Simulation summary

| crystal | symmetry | system | method | remark | result |
|---|---|---|---|---|---|
| Bi₃O₄Cl | #15 | - | r2SCAN | - | chlorine electric field gradient (V_zz) 2.65 ×10²¹ V/m²; Cl-site field-gradient asymmetry parameter 0.85; unsigned quadrupole coupling constant (QCC) of Cl 5.23 MHz; highest NQR transition frequency for Cl 2.91 MHz |
| AuSbS2 | P-1 | (100) surface, 10.7 Å film | HSE06 | doubtful: it includes the strain energy of another functional's geometry | surface energy σ 0.09 J/m^2 |
| CaMnTeO₆ | #149 | - | r2SCAN+U | - | electron DOS mass m_de 6.0 mₑ; electron effective density of states (Nc) at room temperature 3.7e+20 cm⁻³; energy offset of the next same-spin conduction band 0.03 eV; m_h 12 mₑ; density-of-states mass m_d* for holes 13 mₑ; VB effective density of states at room temperature 1.2e+21 cm⁻³ |
| Al2B4As5P | Cm | - | r2SCAN+rVV10 | - | average volume per atom 16.1 Å³/atom |